r2SCAN, static, by perturbation theory predicts that ZnTeO3 (zinc tellurite) (P6_3, hexagonal) has a static powder SHG coefficient of 2.25 pm/V and a static SHG coefficient d for parallel polarizations in the optimal direction of 2.68 pm/V.

r2SCAN, static, by perturbation theory predicts that beta-NaFeO2-type magnesium silicon nitride has a static powder SHG coefficient of 0.99 pm/V and a static SHG coefficient d for parallel polarizations in the optimal direction of 1.54 pm/V.